DFT-HSE06 gives a (010)-oriented surface of monoclinic LuRu3O9 (space group P21/m, No. 11) (terminated by 0.5 O (out of LuO3), with 2 O beneath, from the bulk band edges) a CBM depth below vacuum of 5.4 eV.